cesium lanthanum yttrium sulfide (Cs₃LaY₂S₆) (space group C2/m), at 300 K; r²SCAN+rVV10; median free path of the heat carriers 28 nm; v_median of heat-carrying phonons 2.2 km s⁻¹; κ-weighted median phonon relaxation time 13 ps
AuCrS2 (space group R-3m), at 600 K; r2SCAN meta-GGA; median free path of the heat carriers 29 nm; v_median of heat-carrying phonons 3.0 km s⁻¹; κ-weighted median phonon relaxation time 11 ps
tantalum germanide (Ta₅Ge₃) (space group I4/mcm), at 600 K; r2SCAN meta-GGA; median free path of the heat carriers 32 nm; v_median of heat-carrying phonons 2.7 km s⁻¹; κ-weighted median phonon relaxation time 12 ps
Mg₂InPN₄ (space group Pmn2₁), at 300 K; r2SCAN meta-GGA; median free path of the heat carriers 360 nm; v_median of heat-carrying phonons 4.0 km s⁻¹; κ-weighted median phonon relaxation time 82 ps
barium palladium oxide (BaPdO₃) (space group P6₃cm), at 600 K; r2SCAN meta-GGA; median free path of the heat carriers 10 nm; v_median of heat-carrying phonons 4.6 km s⁻¹; κ-weighted median phonon relaxation time 2.1 ps
MgFeP₂O₇ (space group P1̄), at 300 K; r²SCAN+U; median free path of the heat carriers 28 nm; v_median of heat-carrying phonons 3.3 km s⁻¹; κ-weighted median phonon relaxation time 7.5 ps
K2Ge(IO3)6 (space group R-3), at 600 K; r2SCAN meta-GGA; median free path of the heat carriers 6.4 nm; v_median of heat-carrying phonons 2.0 km s⁻¹; κ-weighted median phonon relaxation time 3.0 ps
Cu₂Al₂Te₃Se (space group C2), at 600 K; r²SCAN+rVV10; median free path of the heat carriers 72 nm; v_median of heat-carrying phonons 2.2 km s⁻¹; κ-weighted median phonon relaxation time 30 ps
VO (space group Pmmn), at 600 K; r²SCAN+U; median free path of the heat carriers 29 nm; v_median of heat-carrying phonons 3.6 km s⁻¹; κ-weighted median phonon relaxation time 6.4 ps
Rh2S3 (space group Pbcn), at 600 K; r2SCAN meta-GGA; median free path of the heat carriers 48 nm; v_median of heat-carrying phonons 3.5 km s⁻¹; κ-weighted median phonon relaxation time 12 ps
strontium calcium selenide (SrCa₄Se₅) (space group C2/m), at 600 K; r²SCAN+rVV10; median free path of the heat carriers 16 nm; v_median of heat-carrying phonons 2.4 km s⁻¹; κ-weighted median phonon relaxation time 6.6 ps
lithium magnesium aluminum hydride (LiMgAlH₆) (space group P321), at 300 K; r2SCAN meta-GGA; median free path of the heat carriers 55 nm; v_median of heat-carrying phonons 4.5 km s⁻¹; κ-weighted median phonon relaxation time 11 ps
Ba₃Al(BO₃)₃ (space group R3̄), at 600 K; r2SCAN meta-GGA; median free path of the heat carriers 21 nm; v_median of heat-carrying phonons 2.8 km s⁻¹; κ-weighted median phonon relaxation time 6.0 ps
LaHICl (space group P6₃mc), at 300 K; r²SCAN+rVV10; median free path of the heat carriers 39 nm; v_median of heat-carrying phonons 2.0 km s⁻¹; κ-weighted median phonon relaxation time 16 ps
Cr₃(PO₄)₂ (space group P2₁/c), at 600 K; r²SCAN+U; median free path of the heat carriers 15 nm; v_median of heat-carrying phonons 3.1 km s⁻¹; κ-weighted median phonon relaxation time 3.7 ps
γ-MnS (space group P63mc), at 300 K; r2SCAN meta-GGA; median free path of the heat carriers 140 nm; v_median of heat-carrying phonons 2.2 km s⁻¹; κ-weighted median phonon relaxation time 65 ps